Calculated properties

When W7Si (Fmmm) is calculated with r2SCAN meta-GGA, the conventional cell volume is 495.8 Å³ and the number of atoms in the cell is 32.
We ran r2SCAN meta-GGA on Y2Fe2BC (Imma) and found that its conventional cell volume (24 atoms) is 371.3 Å³.
When Lu2Sn2S5 (P-3m1) is calculated with HSE06+D3, the conventional cell volume (Z = 1) is 210.0 Å³.
When NiO (nickel(II) oxide) (R-3m) is calculated with DFT (PBEsol), the conventional cell volume (hexagonal axes) is 52.46 Å³ and the number of atoms in the cell is 6.
We ran r2SCAN meta-GGA on FO5RhV2 (Pmn2_1) and found that its conventional cell volume (Z = 2) is 185.2 Å³.
When CsAg3F6 (Cmmm) is calculated with r2SCAN meta-GGA, the conventional cell volume is 349.7 Å³ and the number of formula units Z is 2.
We ran PET-OMat-S (machine-learned potential) on Si2N2O (disilicon dinitride oxide) (Cmc2_1) and found that its conventional cell volume (Z = 4) is 243.1 Å³.
When NiP2PtSc2 (Pmn2_1) is calculated with r2SCAN meta-GGA, the conventional cell volume (Z = 2) is 178.1 Å³.
When MgH2CdO2Cl2 (P3m1) is calculated with r2SCAN meta-GGA, the conventional cell volume is 112.6 Å³ and the number of formula units Z is 1.
When AmCu2 (P6/mmm) is calculated with r2SCAN meta-GGA, the conventional cell volume (Z = 1) is 57.87 Å³ and the volume per atom is 19.29 Å³.
We ran DFT (PBE) on PbTe (lead(II) telluride) (Fm-3m) and found that its conventional cell volume (Z = 4) is 283.2 Å³.
We ran DFT (PBEsol) on CuGeNb2Ti2 (F222) and found that its conventional cell volume (Z = 4) is 378.2 Å³.
We ran DFT (PBEsol) on AsCdSb (R3m) and found that its conventional cell volume (hexagonal axes) is 217.8 Å³ and its number of formula units Z is 3.
When Br6KPb2Tl (R3) is calculated with r2SCAN meta-GGA, the conventional cell volume (hexagonal axes) is 1157 Å³ and the number of atoms in the cell is 30.
When Ba2Ca2SiGeTe8 (Pm) is calculated with HSE06 hybrid DFT, the conventional cell volume is 498.0 Å³ and the number of formula units Z is 1.
We ran r2SCAN meta-GGA on MnRu5Si4 (P4/mmm) (remark: not the ground state) and found that its conventional cell volume is 126.2 Å³ and its number of formula units Z is 1.
When Au2LuSi2 (I4/mmm) is calculated with PET-OMat-S (machine-learned potential), the conventional cell volume is 183.7 Å³ and the number of formula units Z is 2.
When TaW2N3 (P4/mmm) is calculated with DFT (PBEsol), the conventional cell volume (6 atoms) is 70.29 Å³.
We ran r2SCAN+U on Fe3LiO5 (P2_1) and found that its conventional cell volume is 244.1 Å³ and its number of formula units Z is 2.
When La2Ni2In (P4/mbm) is calculated with DFT-LDA, the conventional cell volume (Z = 2) is 210.4 Å³.
We ran r2SCAN meta-GGA on LiMg2F5 (Cc) and found that its conventional cell volume (32 atoms) is 338.2 Å³.
When CdSe (cadmium selenide) (P3_221) is calculated with DFT (PBE), the conventional cell volume (Z = 3) is 157.1 Å³ and the volume per atom is 26.18 Å³.
We ran BEEF-vdW on Sc5Si3 (P63/mcm) and found that its conventional cell volume is 312.0 Å³ and its number of atoms in the cell is 16.
We ran DFT (PBEsol) on Ir5Co (Pm) and found that its conventional cell volume (Z = 1) is 81.62 Å³ and its volume per atom is 13.60 Å³.
We ran DFT (PBE) on alpha-CrO4Sr2 (I4/mmm) and found that its conventional cell volume (Z = 2) is 184.7 Å³.
We ran PBE+D3(BJ) on GeS4Sn (P2/m) and found that its conventional cell volume is 125.5 Å³, its number of atoms in the cell is 6 and its volume per atom is 20.92 Å³.
We ran PET-OMAD-S (machine-learned potential) on Al2AsIn3P4 (Imm2) and found that its conventional cell volume is 475.5 Å³, its number of atoms in the cell is 20 and its volume per atom is 23.78 Å³.
When Ag2In2Se3S (Pc) is calculated with DFT (PBEsol), the conventional cell volume is 422.3 Å³, the number of formula units Z is 2 and the volume per atom is 26.39 Å³.
We ran r2SCAN meta-GGA on C3Ir2Ti4 (P-3m1) and found that its conventional cell volume (9 atoms) is 106.4 Å³.
We ran PET-OMat-S (machine-learned potential) on Cu2MgS3SiTe (Cm) and found that its conventional cell volume (Z = 2) is 334.6 Å³.
We ran SevenNet-l3i5+D3(BJ) (machine-learned potential) on HfZrTi2Se8 (C222) (remark: doubtful: it relaxed to a cell whose proportions differ from the given one's by over 8%) and found that its conventional cell volume is 534.2 Å³ and its number of formula units Z is 2.
When CoF6Mn2 (P-1) is calculated with r2SCAN+U, the conventional cell volume is 226.6 Å³ and the number of formula units Z is 2.